DFT results

r2SCAN+rVV10 gives Ag2ZnSnTeS3 in Cm an E above hull of 80 meV/atom, a cohesive energy E<sub>c</sub> of 3.29 eV per atom, a ρ of 5.30 g/cm^3 and a heat of formation with spin-orbit effects included of -0.386 eV per atom.

r2SCAN meta-GGA gives tetragonal NaAcMo<sub>2</sub>O<sub>8</sub> in I-4 an E above hull of 0.0 meV/atom, a cohesive energy E<sub>c</sub> of 5.86 eV per atom, a ρ of 5.41 g/cm^3 and a heat of formation with spin-orbit effects included of -2.640 eV per atom.

r2SCAN meta-GGA predicts that rhombohedral La<sub>9</sub>In<sub>5</sub>S<sub>21</sub> in R3 has an E above hull of 4 meV/atom, a cohesive energy E<sub>c</sub> of 5.03 eV per atom and a ρ of 4.78 g/cm^3.

r2SCAN+U predicts that cubic MnPuF<sub>6</sub> in Fm-3m has an E above hull of 47 meV/atom and a ρ of 4.45 g/cm^3.

r2SCAN meta-GGA predicts that monoclinic Na<sub>5</sub>Hf<sub>2</sub>F<sub>13</sub> in C2/m has an E above hull of 0.0 meV/atom, a cohesive energy E<sub>c</sub> of 5.08 eV per atom, a ρ of 4.55 g/cm^3 and a heat of formation with spin-orbit effects included of -3.604 eV per atom.

r2SCAN meta-GGA predicts that monoclinic YAuSe<sub>2</sub> in Pc has an E above hull of 104 meV/atom, a cohesive energy E<sub>c</sub> of 4.45 eV per atom, a ρ of 7.80 g/cm^3 and a heat of formation with spin-orbit effects included of -1.297 eV per atom.

r2SCAN+rVV10 predicts that trigonal NaSrYBr<sub>6</sub> in P-31c has an E above hull of 23 meV/atom, a cohesive energy E<sub>c</sub> of 3.94 eV per atom and a ρ of 3.76 g/cm^3.

r2SCAN+rVV10 predicts that monoclinic NaPb<sub>2</sub>ICl<sub>4</sub> in C2/m has an E above hull of 34 meV/atom, a cohesive energy E<sub>c</sub> of 3.22 eV per atom, a ρ of 5.32 g/cm^3 and a heat of formation with spin-orbit effects included of -1.389 eV per atom.

r2SCAN+rVV10 predicts that triclinic Gd<sub>2</sub>NBr<sub>3</sub> in P-1 has an E above hull of 0.0 meV/atom, a cohesive energy E<sub>c</sub> of 5.07 eV per atom and a ρ of 5.97 g/cm^3.

r2SCAN+rVV10 predicts that triclinic NbSe<sub>2</sub>IBr in P-1 has an E above hull of 1 meV/atom, a cohesive energy E<sub>c</sub> of 3.81 eV per atom, a ρ of 5.42 g/cm^3 and a heat of formation with spin-orbit effects included of -0.782 eV per atom.

r2SCAN meta-GGA gives cubic TiCrFeGa in F-43m an E above hull of 58 meV/atom, a cohesive energy E<sub>c</sub> of 4.14 eV per atom and a ρ of 7.10 g/cm^3.

r2SCAN meta-GGA predicts that monoclinic RuPS in P2<sub>1</sub>/c has an E above hull of 92 meV/atom, a cohesive energy E<sub>c</sub> of 4.90 eV per atom and a ρ of 6.04 g/cm^3. Experimentally, RuPS (P21/c) has a density of 6.04 g/cm³ (arsenopyrite type, 298 K, X-ray density).

r2SCAN meta-GGA predicts that monoclinic CsVO<sub>2</sub>(SeO<sub>3</sub>) in P2<sub>1</sub> has an E above hull of 0.0 meV/atom, a cohesive energy E<sub>c</sub> of 4.66 eV per atom and a ρ of 3.83 g/cm^3.

r2SCAN+rVV10 gives WMoTe3Se in P3m1 an E above hull of 34 meV/atom, a cohesive energy E<sub>c</sub> of 4.40 eV per atom, a ρ of 8.44 g/cm^3 and a heat of formation with spin-orbit effects included of -0.283 eV per atom.

r2SCAN meta-GGA predicts that tetragonal NaLiPdF<sub>6</sub> in P4<sub>2</sub>nm has an E above hull of 23 meV/atom, a cohesive energy E<sub>c</sub> of 3.59 eV per atom and a ρ of 3.78 g/cm^3.

r2SCAN+rVV10 predicts that orthorhombic KAgPuS<sub>3</sub> in Cmcm has an E above hull of 0.0 meV/atom, a cohesive energy E<sub>c</sub> of 4.24 eV per atom, a ρ of 5.54 g/cm^3 and a heat of formation with spin-orbit effects included of -1.408 eV per atom.

r2SCAN meta-GGA gives YbB2O4Cl in P-1 an E above hull of 38 meV/atom, a cohesive energy E<sub>c</sub> of 6.11 eV per atom, a ρ of 4.83 g/cm^3 and a heat of formation with spin-orbit effects included of -2.738 eV per atom.

r2SCAN+rVV10 predicts that triclinic C<sub>17</sub>H<sub>15</sub>NO<sub>3</sub> in P-1 has an E above hull of 209 meV/atom, a cohesive energy E<sub>c</sub> of 5.14 eV per atom and a ρ of 1.42 g/cm^3.

r2SCAN+U predicts that orthorhombic VWO<sub>4</sub> in Pna2<sub>1</sub> has an E above hull of 48 meV/atom and a ρ of 7.77 g/cm^3.

r2SCAN+rVV10 predicts that rhombohedral RbBiPo<sub>2</sub> in R-3m has an E above hull of 0.0 meV/atom, a cohesive energy E<sub>c</sub> of 2.63 eV per atom, a ρ of 7.23 g/cm^3 and a heat of formation with spin-orbit effects included of -0.462 eV per atom.

r2SCAN+U predicts that orthorhombic Ti<sub>3</sub>O<sub>4</sub> in Fmm2 has an E above hull of 65 meV/atom and a ρ of 4.70 g/cm^3.

r2SCAN+U predicts that AcCo2O6 in C2/m has an E above hull of 102 meV/atom, a ρ of 6.58 g/cm^3 and a heat of formation with spin-orbit effects included of -1.653 eV per atom.

r2SCAN+rVV10 predicts that AgMn(IO3)4 in P-1 has an E above hull of 6 meV/atom, a cohesive energy E<sub>c</sub> of 3.19 eV per atom, a ρ of 5.54 g/cm^3 and a heat of formation with spin-orbit effects included of -0.586 eV per atom.

r2SCAN meta-GGA predicts that triclinic ordered K<sub>1.25</sub>Na<sub>0.75</sub>MoO<sub>4</sub> in P1 has an E above hull of 6 meV/atom, a cohesive energy E<sub>c</sub> of 4.95 eV per atom and a ρ of 3.25 g/cm^3.